Calculated properties

Crystal & Space group & Theory & Remark & Result \\
\hline
quadruple perovskite CaCu3Fe4O12 & Im-3 & r2SCAN+U & - & volume of the unit cell (Z = 2) 396.4 Å³; volume per atom 9.910 Å³ \\
GeH4 & P212121 & HSE06+D3 & - & volume of the unit cell (20 atoms) 261.2 Å³ \\
TiVO4 & Pmn21 & CHGNet 0.3.0 (machine-learned potential) & - & volume of the unit cell (Z = 2) 140.3 Å³ \\
LuBiO2I2 & P4mm & SevenNet-l3i5+D3(BJ) (machine-learned potential) & - & volume of the unit cell (6 atoms) 141.8 Å³; volume per atom 23.64 Å³ \\
BaMgTe2O7 & Ama2 & DFT-r2SCAN & - & volume of the unit cell 624.4 Å³; number of formula units Z 4; volume per atom 14.19 Å³ \\
CdZnCl4 & P2/m & HSE06+D3 & - & volume of the unit cell 294.8 Å³; number of formula units Z 2 \\
Ca2PtZn & P4/mmm & DFT-r2SCAN & - & volume of the unit cell (Z = 1) 89.72 Å³ \\
TaVO4 & P2/m & PET-OMat-S (machine-learned potential) & not the ground state & volume of the unit cell 69.20 Å³; number of atoms in the cell 6 \\